Simulation summary

| compound | symmetry | method | result |
|---|---|---|---|
| Au2SnBi | Pmmn | r2SCAN+rVV10 | stiffness matrix element C11 112 GPa; stiffness matrix element C12 68.1 GPa; stiffness matrix element C13 85.8 GPa; stiffness matrix element C22 165 GPa; stiffness matrix element C23 69.3 GPa; stiffness matrix element C33 115 GPa |
| Ca2AgBi | P4/mmm | r2SCAN+rVV10 | mean atomic volume 27 Å3/atom |
| CaCd₂As₂(0001) [P3̄m1] covered by Y₂BiO₂(103) [I4/mmm] | - | r2SCAN+rVV10 | smallest cross-interface atomic separation 2.35 Å; interface dipole (ID) -0.28 eV |
| U₇K₂O₂₂ | No. 55 | DFT (r2SCAN) | zz component of the K electric-field-gradient tensor in its principal axis system -0.26 ×10²¹ V/m²; EFG asymmetry (K) 0.70; modulus of the potassium nuclear quadrupole coupling e²Qq/h 0.382 MHz; highest K NQR frequency 0.206 MHz |